Calculated properties

| formula | space group | system | theory | remark | result | experiment |
|---|---|---|---|---|---|---|
| hexagonal CsNaLa2O4 | P-6m2 | - | vdW-DF-cx | - | atomic volume 18.6 Å³ per atom | - |
| stannite copper manganese tin selenide (103) | I-42m | Cu-terminated, with Se and Sn beneath, from the bulk band edges | r2SCAN | - | E_vac − E_CBM 5.08 eV | - |
| MoO3 | P213 | - | r2SCAN | - | ΔEf -2.04 eV/atom | MoO3 (Pnma): formation enthalpy -755.3 kJ/mol (298 K) |
| tetragonal La2CrPdAs2O2 | P-4m2 | - | r2SCAN | - | Pd 4d orbital occupancy per atom 9.2; normalized first moment of the occupied Pd 4d projected density of states about EF -3.65 eV; As 4s orbital occupancy per atom 1.6; normalized first moment of the occupied As 4s projected density of states about EF -11.42 eV; As 4p orbital occupancy per atom 3.8; normalized first moment of the occupied As 4p projected density of states about EF -3.33 eV | - |
| Ca3Ni2Pd6Pt | R-3m | - | r2SCAN | - | atomic volume 17.6 Å³ per atom | - |
| Be3Mn4Si3O12S | P-43n | - | r2SCAN+U | without LO-TO splitting | highest optical phonon frequency at Γ 1017 cm⁻¹ | - |
| monoclinic KLa2NbO6 | C2/m | - | r2SCAN | - | bulk modulus B 99 GPa | - |
| tetragonal ZrPt7Ge2 | I4/mmm | - | r2SCAN | - | main component Vzz of the EFG tensor at Zr -1.36 ×10²¹ V/m²; EFG asymmetry (Zr) 0.00; absolute value of eQV_zz/h at the zirconium nucleus 5.80 MHz; maximum zirconium nuclear quadrupole resonance (NQR) frequency 1.74 MHz; main component Vzz of the EFG tensor at Ge 0.51 ×10²¹ V/m²; EFG asymmetry (Ge) 0.00 | - |